Simulation summary

* K₆FeCl₈ [Immm]: r2SCAN+U+rVV10 mean electron mass 46.00 m_e
* MgP2 [Cmce]: TM mean electron mass 0.20 m_e